tetragonal Sr2RhSn8 (P4/mmm), Mössbauer signal from 119Sn nuclei by r²SCAN → ⟨δ⟩ relative to CaSnO3 or SnO2 2.47 mm/s
Ba(OH)Cl (Pnma) by r²SCAN → B_0 42 GPa
CsCl-type CoSi (Pm-3m), spins ferromagnetic by GGA-PBEsol → formation energy -0.50 eV atom⁻¹; vs measured: CoSi (FeSi type, P213): formation enthalpy -24 kcal/mol
tetragonal Hf2TiRh (P4/mmm) by r²SCAN → L* 80, CIE a* 0.00, b* coordinate in CIELAB colour space 10, CIE 1976 a,b chroma 10
ABW-type CsCoPO4 (P2_1/c) by r²SCAN+U → DOS effective mass m_d* of the conduction band 7.4 mₑ, effective density of states at the conduction band edge at 300 K 5.1e+20 cm⁻³, energy separation to the next conduction band of the same spin 0.00 eV, separation between E_c↑ and E_c↓ 0.06 eV, hole mass 25 mₑ, hole DOS effective mass 8.3 mₑ
1T-HfSe2 (P-3m1), ε_biax = -0.75% in the (0001) plane by PET-OMat-S+D3(BJ) (machine-learned potential) → atomic volume 24.0 Å^3/atom
monoclinic Sr3IrAg (C2/m) by r²SCAN → density of states at the Fermi energy including spin-orbit interaction 0.61 per eV per atom
orthorhombic BaCN2 (Pnma) by r²SCAN → ΔE_hull 0.0 meV per atom, E_coh 5.75 eV atom⁻¹, density 3.74 g/cm³; vs measured: BaCN2 (orthorhombic, Pn21a or Pnma): density 3.11 g/cm³ (single crystal, X-ray density, X-ray diffraction)
orthorhombic K3Pt2O4 (Cmcm) by r²SCAN → average on-site force constant of K 43 N/m, average on-site force constant of Pt 419 N/m, average on-site force constant of O 179 N/m
luzonite-type In0.25Ga0.75N, Fe at the Ga position by r²SCAN with HSE06 band edges → (1+/2+) charge transition level below the CBM 2.02 eV, (0/1+) charge transition level above the VBM 0.60 eV, (0/1+) charge transition level below the CBM 1.54 eV
NaScIn2F6 (R3m) by r²SCAN → DOS effective mass m_d* of the conduction band 1.2 mₑ, effective density of states at the conduction band edge at 300 K 3.1e+19 cm⁻³, CB1–CB2 separation 0.93 eV, hole mass 2.2 mₑ, hole DOS effective mass 4.6 mₑ, effective density of states in the valence band at 300 K 2.5e+20 cm⁻³
cubic MgRhSb (F-43m) by r²SCAN → lattice constant a 6.202 angstrom, density 6.933 g/cm³, mean nearest-neighbour (NN) spacing 2.685 angstrom